DFT results

formula & space group & method & r2SCAN molecular adsorption energy of H2 [eV] \\
\hline
(-212)-oriented Sc3Zr4N8 surface & P-1, #2 & r2SCAN & -0.13 \\